Formula  Symmetry  Method  Result
YCo2Ge2  I4/mmm  PBEsol  cell volume (10 atoms) 152.4 Å³
tetragonal CuHf$_{4}$Zn$_{3}$  P4/mmm  r²SCAN+D3(BJ)  cell volume 137.1 Å³; number of atoms in the cell 8
tetragonal Hg$_{2}$PbS$_{2}$Se  I$\bar{4}$m2  PBE  cell volume (Z = 2) 377.7 Å³
tetragonal Ba$_{2}$Sr$_{2}$Zn  I4/mmm  AM05  cell volume 405.7 Å³; number of atoms in the cell 10
tetragonal As$_{2}$Cd$_{4}$CsI$_{3}$  P$\bar{4}$m2  r²SCAN  cell volume (Z = 1) 365.2 Å³
C3N2H4I  C2/m  LDA  cell volume (Z = 4) 460.9 Å³
monoclinic Fe$_{7}$O$_{12}$Zn$_{2}$  C2/m  r²SCAN+U  cell volume 896.3 Å³; number of formula units Z 4
tetragonal C$_{5}$V$_{3}$W$_{2}$  I$\bar{4}$m2  PBEsol  cell volume 235.6 Å³; number of atoms in the cell 20
cubic BiPdSe  P2$_{1}$3  r²SCAN  cell volume 274.3 Å³; number of formula units Z 4; volume per atom 22.86 Å³
Pb3C2Ge  P3m1  PBE  cell volume (6 atoms) 141.8 Å³
orthorhombic O$_{4}$SiSn  Cmmm  SevenNet-0 (machine-learned potential)  cell volume 122.8 Å³; number of formula units Z 2; volume per atom 10.24 Å³
orthorhombic CoIr$_{7}$Ni$_{4}$  Cmmm  MACE-MPA-0 (machine-learned potential)  cell volume 315.8 Å³; number of formula units Z 2
tetragonal Ag$_{2}$CuTe$_{4}$V  P$\bar{4}$2m  PET-OMAD-S (machine-learned potential)  cell volume 232.4 Å³; number of atoms in the cell 8; volume per atom 29.06 Å³
orthorhombic CSeTi$_{3}$  Cmcm  r²SCAN  cell volume (20 atoms) 276.2 Å³
HfW4C5  P-6m2  PBEsol  cell volume 107.0 Å³; number of atoms in the cell 10
NaInTe2  I4/mcm  r²SCAN  cell volume (Z = 4) 508.1 Å³; volume per atom 31.75 Å³